Computed values

| Formula | Space group | Case | Method | Result |
|---|---|---|---|---|
| TiN(001)/Y2SiO5(001) | - | - | r2SCAN+rVV10 | equilibrium interface separation deq 2.09 Å |
| VCoNiPt | Pmmm, orthorhombic | - | r²SCAN | V/N 12 Å³/atom |
| NaZr2TiSe6 | P-31m, trigonal | u: 9.0, double counting: fixed, bands: pbesol, kelvin: 600 | PBEsol+DMFT at 600 K with U = 9 eV and a fixed double counting | magnetic-ion character at the poorer band edge in DMFT, set to 0 if gapless or if a wide band determines the gap 0.00 % |
| Ta4Ga2C | - | (100) film, about 7 Å thick (on the ordered crystal's own axes), with Zr for the outermost Ta | r²SCAN | work function Φ 3.9 eV |
| ilmenite-type MgSnO3 | R-3 | N on O's site | r2SCAN with HSE06 band edges | no-phonon line energy for hole trapping by the defect in charge state -1 2.84 eV; relaxation energy for hole capture in charge state -1 1.03 eV; average phonon energy ⟨ħω⟩ for hole trapping at a defect of charge -1 57 meV; lower-bound Huang-Rhys factor for capture of a hole by the defect with charge -1 18.0; classical barrier for nonradiative hole capture in charge state -1 0.80 eV; emission maximum assuming radiative hole capture by a center of charge -1 1.81 eV |
| Hf3FeCo2N | Fd-3m, cubic | j: 1.05, double counting: fixed, kelvin: 600 | r2SCAN+DMFT at 600 K with J = 1.05 eV and a fixed double counting | magnetic-ion character at the poorer band edge in DMFT, set to 0 if gapless or if a wide band determines the gap 0.00 % |
| BaNpMoO6 | C2, monoclinic | - | r2SCAN+U | magnitude of the spin contribution to the neptunium magnetic moment in the presence of SOC 1.19 Bohr magnetons; magnitude of the spin contribution to the molybdenum magnetic moment in the presence of SOC 0.95 Bohr magnetons; net spin magnetic moment including spin–orbit interaction 2.92 μB per formula unit |
| ScGaO3 | R-3, rhombohedral | - | HSE06 | computed bandgap 6.2 eV |